Calculated properties

crystal; system; functional; BEEF-vdW energy relative to the lower-energy structure reported in its trial [meV atom⁻¹]
beta-palladium hydride; compare: structure; BEEF-vdW against the same structure; 40